First-principles data

UPbNa2Cl8 (P2/m, No. 10) by r2SCAN+U → total spin moment 2.00 μB per formula unit
Pb4AgBa (Cmcm, No. 63) by r2SCAN → total spin moment 0.00 μB per formula unit